DFT results

1. glassy 44.3Ta2O5-19.7Nb2O5-36.1ZrO2 (mol%): r2SCAN+rVV10 (remark: a learned potential made the glass) density 6.247 g/cm³, Young's modulus 93.270 GPa, mean coordination of the cations 5.706, mean bond length 1.997 Å, formation energy -3.106 eV/atom
2. Y6Pd5Cu [#65]: r²SCAN unscreened plasma energy of free electrons 5.52 eV, least unscreened plasma energy over polarisations 5.39 eV, lowest plasmon 11.22 eV, plasmonic quality −ε1/ε2 at 633 nm 0.62, sunlight absorbed by an opaque piece 39 %, daylight through a 10 nm film 50 %
3. ZrGa3 [#139], treated as non-magnetic: r²SCAN density 7.25 g/cm³, cohesive energy 4.06 eV/atom, states at Fermi level 0.257 per eV per atom
4. In5AlSb6 [#115]: GGA-PBEsol volume 33.7 Å³/atom
5. Y4MnTe7 [#8]: r²SCAN calculated band gap 0.49 eV
6. LiLuPtSn [#216]: HSE density 11.37 g/cm³, mean distance to the nearest neighbour 2.864 Å, lattice constant a 6.615 Å, mean distance from the Pt site to its 8 nearest neighbours 2.864 Å
7. NiGeO2 [#4]: r2SCAN+U density 4.37 g/cm³, energy above competing phases 290 meV/atom
8. platinum ditelluride [#12], freestanding sheet, 1L: r2SCAN+D3(BJ) cleavage energy 0.42 J/m2
9. Ce3CCl5 [#15]: r2SCAN+U site moments (C) -0.04 μB
10. Nb6VSn [#200]: r2SCAN + spin-orbit coupling orbital moments (spins along a, Nb) -0.002 μB, orbital moments (spins along a, V) -0.037 μB
11. BeGeN2 [#33], germanium vacancy (V_Ge): r2SCAN with HSE06 band edges (remark: further charges may be stable) zero phonon line (hole capture at charge -2) 2.54 eV, relaxation energy (hole capture at charge -2) 0.46 eV, mean phonon energy (hole capture at charge -2) 81 meV, lower bound on the Huang Rhys factor (hole capture at charge -2) 5.7, classical barrier to nonradiative capture (hole capture at charge -2) 2.34 eV, emission peak if radiative (hole capture at charge -2) 2.08 eV
12. TmIn3(110)/Al6Ge5(10-11): r2SCAN+rVV10 shortest distance across 2.68 Å, interface dipole -0.92 eV